DFT results

[MACE-MPA-0 (machine-learned potential)] Al1 K1 S1 Te1 in #25: conventional cell volume = 130.4 Å³, number of formula units Z = 1, volume per atom = 32.60 Å³
[DFT-LDA] Ni1 Sc1 in #221: conventional cell volume (2 atoms) = 29.25 Å³, volume per atom = 14.63 Å³
[r²SCAN] Ba2MgAl3Ge4 in P-4m2: conventional cell volume (Z = 1) = 233.8 Å³
[GGA-PBE] Ag1 Ni5 Sn2 in #6: conventional cell volume = 113.7 Å³, number of atoms in the cell = 8
[r²SCAN] Ni1 Si1 U1 in #62: conventional cell volume (Z = 4) = 202.8 Å³, volume per atom = 16.90 Å³
[r²SCAN] K1 O8 Sr5 Ta1 in #107: conventional cell volume (30 atoms) = 494.7 Å³
[r²SCAN] Ti3W2Al in P4/mmm: conventional cell volume (6 atoms) = 96.37 Å³, volume per atom = 16.06 Å³
[GGA-PBEsol] TiNbC2 in R-3m: conventional cell volume (hexagonal axes, 12 atoms) = 125.6 Å³, volume per atom = 10.47 Å³
[r²SCAN] Ni4 Sc3 Y1 in #11: conventional cell volume = 275.4 Å³, number of atoms in the cell = 16
[r²SCAN+rVV10] Bi1 Br3 in #12: conventional cell volume (16 atoms) = 564.3 Å³
[GGA-PBE] zinc-blende GaSb: conventional cell volume = 240.3 Å³, number of formula units Z = 4
[r²SCAN] Al2 In2 N3 P1 in #156: conventional cell volume = 118.6 Å³, number of formula units Z = 1
[r²SCAN] wurtz-stannite Ag2CdGeS4: conventional cell volume (16 atoms) = 367.8 Å³, volume per atom = 22.99 Å³
[GGA-PBE] Pb1 Re2 in #139: conventional cell volume (6 atoms) = 115.6 Å³
[r²SCAN] Be3 F2 Ge3 Sr4 in #160: conventional cell volume (hexagonal axes) = 740.5 Å³, number of formula units Z = 3, volume per atom = 20.57 Å³
[GGA-PBEsol] Br6 Rb1 W1 in #166: conventional cell volume (hexagonal axes, Z = 3) = 765.4 Å³